First-principles data

According to MACE-MPA-0 (machine-learned potential), ScAgIn<sub>2</sub> (space group Fm-3m, cubic) has a conventional cell volume of 344.8 Å³ and a number of formula units Z of 4.